First-principles data

Task: estimate the HSE06 result for tetragonal ordered Pt$_2$Ge$_{0.5}$Si$_{0.5}$ [P4/mmm, no. 123].
Answer: volume of the conventional unit cell (6 atoms) 95.57 Å³